Simulation summary

crystal	symmetry	theory	remark	result
Ni3N (nickel nitride)	P6_322	DFT (r2SCAN)	-	C11 318 GPa; C12 173 GPa; C13 176 GPa; C33 312 GPa; C44 93.6 GPa
amorphous C73H14Si13 at 2.051 g/cm³	-	r²SCAN+rVV10	a learned potential made the glass; this method failed its lab check; its conductivities tend to be low	κAF at 600 K 1.45 W/mK